DFT results

Task: estimate the r²SCAN+DMFT at 600 K with a fixed double counting, paramagnetic result for MoNi [P4/nmm] (double counting: fixed, bands: r2scan, kelvin: 600).
Answer: DMFT gap in the paramagnetic phase 0.0 eV, DMFT quasiparticle mass enhancement m*/mb 1.26, coefficient of the T-linear electronic heat capacity per formula unit in DMFT 4.9 mJ/(mol K²), largest dynamically screened local magnetic moment along a single axis in the paramagnetic phase (DMFT) 0.08 Bohr magnetons and maximum DMFT instantaneous local moment √⟨m_z²⟩ 1.74 Bohr magnetons

Task: estimate the r²SCAN result for PdPt2Ag4 [R-3m].
Answer: enthalpy of formation 0.0 eV atom⁻¹